DFT results

Ca2RhAgC in P4/mmm, #123
functional: r²SCAN
unscreened Drude ħω_p: 4.55 eV
lowest bare plasma energy over all polarisations: 2.39 eV
lowest plasmon energy ħω_pl: 5.74 eV
negative of the ratio of the real to the imaginary part of the permittivity at 633 nm: 0.02
solar absorptance at zero transmittance: 45 %
daylight transmittance of a 10 nm film: 37 %

FeIr2 in I4/mmm, #139
functional: r²SCAN
unscreened Drude ħω_p: 5.10 eV
lowest bare plasma energy over all polarisations: 4.33 eV
negative of the ratio of the real to the imaginary part of the permittivity at 633 nm: 0.35
solar absorptance at zero transmittance: 27 %
daylight transmittance of a 10 nm film: 10 %
energy width ΔE of the hyperbolic window: 0.00 eV

Mg3Co2P2 in Cmcm, #63
functional: r²SCAN
unscreened Drude ħω_p: 4.08 eV
lowest bare plasma energy over all polarisations: 1.86 eV
lowest plasmon energy ħω_pl: 18.17 eV
solar absorptance at zero transmittance: 47 %
daylight transmittance of a 10 nm film: 37 %
energy width ΔE of the hyperbolic window: 0.55 eV

SrAu6Ge2 in C2/m, #12
functional: r²SCAN
unscreened Drude ħω_p: 4.74 eV
lowest bare plasma energy over all polarisations: 4.18 eV
lowest plasmon energy ħω_pl: 10.33 eV
negative of the ratio of the real to the imaginary part of the permittivity at 633 nm: 0.43
solar absorptance at zero transmittance: 36 %
daylight transmittance of a 10 nm film: 26 %

WPt6In in P4/mmm, #123
functional: r²SCAN
unscreened Drude ħω_p: 3.22 eV
lowest bare plasma energy over all polarisations: 2.59 eV
solar absorptance at zero transmittance: 39 %
daylight transmittance of a 10 nm film: 10 %
energy width ΔE of the hyperbolic window: 0.00 eV
avg. Im ε_inter for λ from 800 to 2500 nm: 36

La8ZnIn2 in C2/m, #12
functional: r²SCAN
unscreened Drude ħω_p: 2.16 eV
lowest bare plasma energy over all polarisations: 1.95 eV
lowest plasmon energy ħω_pl: 11.32 eV
negative of the ratio of the real to the imaginary part of the permittivity at 633 nm: 0.35
solar absorptance at zero transmittance: 35 %
daylight transmittance of a 10 nm film: 20 %

Pd8Ga2Al in C2/m, #12
functional: r²SCAN
unscreened Drude ħω_p: 4.99 eV
lowest bare plasma energy over all polarisations: 4.83 eV
negative of the ratio of the real to the imaginary part of the permittivity at 633 nm: 0.38
solar absorptance at zero transmittance: 35 %
daylight transmittance of a 10 nm film: 28 %
energy width ΔE of the hyperbolic window: 0.00 eV

Sr5AuZn2 in I4/mcm, #140
functional: r²SCAN
unscreened Drude ħω_p: 2.26 eV
lowest bare plasma energy over all polarisations: 1.82 eV
lowest plasmon energy ħω_pl: 8.87 eV
negative of the ratio of the real to the imaginary part of the permittivity at 633 nm: 0.84
solar absorptance at zero transmittance: 35 %
daylight transmittance of a 10 nm film: 43 %

BaLa2Ni4Ga2 in C2/m
functional: r²SCAN
unscreened Drude ħω_p: 2.93 eV
lowest bare plasma energy over all polarisations: 2.22 eV
lowest plasmon energy ħω_pl: 11.68 eV
negative of the ratio of the real to the imaginary part of the permittivity at 633 nm: 0.05
solar absorptance at zero transmittance: 43 %
daylight transmittance of a 10 nm film: 26 %

BaCaRhGa in R3m, #160
functional: r2SCAN+rVV10
unscreened Drude ħω_p: 2.77 eV
lowest bare plasma energy over all polarisations: 2.40 eV
lowest plasmon energy ħω_pl: 5.99 eV
negative of the ratio of the real to the imaginary part of the permittivity at 633 nm: 0.52
solar absorptance at zero transmittance: 41 %
daylight transmittance of a 10 nm film: 40 %

PrPt2 in Fd-3m
functional: r²SCAN
unscreened Drude ħω_p: 3.34 eV
lowest plasmon energy ħω_pl: 12.68 eV
negative of the ratio of the real to the imaginary part of the permittivity at 633 nm: 0.02
solar absorptance at zero transmittance: 39 %
daylight transmittance of a 10 nm film: 16 %
avg. Im ε_inter for λ from 800 to 2500 nm: 46

Ca2Cu4InSn3 in P-4m2, #115
functional: r²SCAN
unscreened Drude ħω_p: 5.71 eV
lowest bare plasma energy over all polarisations: 5.48 eV
lowest plasmon energy ħω_pl: 12.54 eV
negative of the ratio of the real to the imaginary part of the permittivity at 633 nm: 0.40
solar absorptance at zero transmittance: 36 %
daylight transmittance of a 10 nm film: 38 %

ScTiNi2H6 in Amm2
functional: r²SCAN
unscreened Drude ħω_p: 3.83 eV
lowest bare plasma energy over all polarisations: 2.68 eV
lowest plasmon energy ħω_pl: 11.82 eV
solar absorptance at zero transmittance: 52 %
daylight transmittance of a 10 nm film: 32 %
energy width ΔE of the hyperbolic window: 0.00 eV

Mg4PtAg3 in P4/mmm, #123
functional: r²SCAN
unscreened Drude ħω_p: 7.62 eV
lowest bare plasma energy over all polarisations: 7.46 eV
lowest plasmon energy ħω_pl: 7.80 eV
negative of the ratio of the real to the imaginary part of the permittivity at 633 nm: 1.5
solar absorptance at zero transmittance: 18 %
daylight transmittance of a 10 nm film: 33 %

CaMg5Au6 in P2/m, #10
functional: r²SCAN
unscreened Drude ħω_p: 7.23 eV
lowest bare plasma energy over all polarisations: 7.14 eV
negative of the ratio of the real to the imaginary part of the permittivity at 633 nm: 2.2
solar absorptance at zero transmittance: 15 %
daylight transmittance of a 10 nm film: 29 %
energy width ΔE of the hyperbolic window: 0.00 eV

Pd3Pt5 in P4/mmm, #123
functional: r²SCAN
unscreened Drude ħω_p: 7.15 eV
lowest bare plasma energy over all polarisations: 6.77 eV
negative of the ratio of the real to the imaginary part of the permittivity at 633 nm: 1.1
solar absorptance at zero transmittance: 21 %
daylight transmittance of a 10 nm film: 19 %
energy width ΔE of the hyperbolic window: 0.00 eV